First-principles data

With DFT (PBEsol), we obtain for gallium arsenide a unit cell volume (Z = 4) of 181.7 Å³. Calculations on LaInO [P4/nmm, No. 129] with HSE06 hybrid DFT yield a volume of the unit cell (6 atoms) of 143.9 Å³. With r2SCAN meta-GGA, we obtain for Ag6Mo2O7ClF3 [P3m1, No. 156] a unit-cell volume (Z = 1) of 283.5 Å³ and a volume per atom of 14.92 Å³. Calculations on Ta2F [Fmmm, No. 69] with DFT (PBE) yield a volume of the conventional unit cell of 194.3 Å³, a number of atoms in the cell of 12 and a volume per atom of 16.19 Å³. Calculations on NiSiP2 [C2, No. 5] with MACE-MPA-0 (machine-learned potential) yield a unit cell volume (8 atoms) of 134.8 Å³. Calculations on Na2Au2Si [Fdd2, No. 43] with r2SCAN meta-GGA yield a unit cell volume of 897.2 Å³, a number of formula units Z of 8 and a volume per atom of 22.43 Å³. Calculations on In2AlGaSe2Te2 [Pm, No. 6] with PET-OMat-S+D3(BJ) (machine-learned potential) yield a unit cell volume (8 atoms) of 236.9 Å³ and a volume per atom of 29.61 Å³. Calculations on YTeF [C2/m, No. 12] with r2SCAN meta-GGA yield a unit-cell volume of 293.8 Å³ and a number of atoms in the cell of 12. With r2SCAN meta-GGA, we obtain for MgZnLa2Ge2 [Immm] a unit cell volume (12 atoms) of 290.7 Å³. With DFT (PBE), we obtain for galena (PbS) [Fm-3m] a unit cell volume (Z = 4) of 219.4 Å³. With r²SCAN+rVV10, we obtain for PrScSi [I4/mmm, No. 139] a volume of the conventional unit cell (12 atoms) of 296.2 Å³. Calculations on GdYH3 [Fd-3m, No. 227] with r2SCAN meta-GGA yield a cell volume of 1148 Å³ and a number of formula units Z of 16.